La<sub>2</sub>Sc<sub>2</sub>O<sub>4</sub>SeS (Amm2) by r²SCAN => unit-cell volume 354.2 Å³, number of atoms in the cell 20, volume per atom 17.71 Å³